{"formula": "rhombohedral CaSrBN2F", "sg": "R3m", "xc": "r²SCAN", "M_tot per f.u. [μB]": 0.00}
{"formula": "tetragonal cobalt oxide CoO2", "sg": "I41/amd", "xc": "r²SCAN", "M_tot per f.u. [μB]": 1.01}
{"formula": "Cs3LiCr2Cl9", "sg": "C2/m", "xc": "r2SCAN+U+rVV10", "M_tot per f.u. [μB]": 7.00}
{"formula": "Pd2Fe3", "sg": "R-3m", "xc": "GGA-PBEsol", "remark": "another spin order may be lower", "M_tot per f.u. [μB]": 9.15}
{"formula": "Cs2SrF4", "sg": "Pbam", "xc": "r2SCAN+rVV10", "M_tot per f.u. [μB]": 0.00}
{"formula": "tetragonal Pt2Au7In3 intermetallic", "sg": "P4/mmm", "xc": "r²SCAN", "M_tot per f.u. [μB]": 0.00}
{"formula": "B2 MnPd", "sg": "Pm-3m", "xc": "HSE", "remark": "not the ground state", "M_tot per f.u. [μB]": 4.85}
{"formula": "TlIO3", "sg": "R3m", "xc": "r²SCAN", "M_tot per f.u. [μB]": 0.00}
{"formula": "hexagonal zirconium osmium phosphide ZrOsP", "sg": "P-62m", "xc": "r²SCAN", "M_tot per f.u. [μB]": 0.00}
{"formula": "AgNbSe2", "sg": "P63/mmc", "xc": "r²SCAN", "M_tot per f.u. [μB]": 0.00}
{"formula": "CrNiO3", "sg": "R-3", "xc": "r²SCAN", "M_tot per f.u. [μB]": 0.00}
{"formula": "tetragonal strontium manganese copper antimonide Sr2Mn2CuSb4", "sg": "P4mm", "xc": "r²SCAN", "M_tot per f.u. [μB]": 0.00}
{"formula": "cubic potassium manganese bromide K2MnBr6", "sg": "Fm-3m", "xc": "r2SCAN+rVV10", "M_tot per f.u. [μB]": 0.00}
{"formula": "orthorhombic PdFe2Pt4Ni5 intermetallic", "sg": "Pmm2", "xc": "r²SCAN", "remark": "another spin order may be lower", "M_tot per f.u. [μB]": 11.95}
{"formula": "hexagonal cerium palladium antimonide CePdSb", "sg": "P63/mmc", "xc": "r2SCAN+SOC", "remark": "other calculations of this phase find no net moment", "M_tot per f.u. [μB]": 1.00}
{"formula": "ReAl6", "sg": "Cmcm", "xc": "r²SCAN", "M_tot per f.u. [μB]": 0.00}
{"formula": "trigonal vanadium hafnium tantalum telluride VHfTaTe6", "sg": "P3m1", "xc": "DFT-LDA", "remark": "another spin order may be lower", "M_tot per f.u. [μB]": 0.89}
{"formula": "orthorhombic Co3Ni3Cu10 intermetallic", "sg": "Cmmm", "xc": "rMS-RPBEl", "remark": "another spin order may be lower", "M_tot per f.u. [μB]": 7.26}
{"formula": "trigonal zirconium titanium oxide Zr4TiO5", "sg": "P31m", "xc": "r2SCAN+U", "M_tot per f.u. [μB]": 0.00}
{"formula": "NaCl-type ThGe", "xc": "r2SCAN+rVV10", "M_tot per f.u. [μB]": 0.00}
{"formula": "tetragonal Cs2PdPb4 intermetallic", "sg": "I4/mcm", "xc": "r2SCAN+rVV10", "M_tot per f.u. [μB]": 0.37}
{"formula": "orthorhombic bismuth zinc oxide Bi2ZnO5", "sg": "Pbca", "xc": "r²SCAN", "M_tot per f.u. [μB]": 0.00}
{"formula": "cubic ZrNi4Cd intermetallic", "sg": "F-43m", "xc": "BEEF-vdW", "M_tot per f.u. [μB]": 0.00}
{"formula": "LiCa4GaAs4", "sg": "Cm", "xc": "r²SCAN", "M_tot per f.u. [μB]": 0.00}